First-principles data

Formula	Space group	System	Method	Remark	Binding energy of an extra carbon atom to the host lattice [eV]	Lattice volume expansion due to a single carbon interstitial [Å³]	Change in the cell's net magnetic moment due to a single carbon interstitial [μB]
rhombohedral Ni3Si2	R-3m, no. 166	C in an interstitial position (C_i)	r2SCAN	-	-2.66	13.0	0.00
tetragonal Ni15Ti4Si	P4/m, no. 83	C in an interstitial position (C_i)	r2SCAN	-	-1.53	8.3	0.00
HoNi2Al5	Immm	interstitial C	revTPSS	4f moments left out	-1.43	13.9	0.00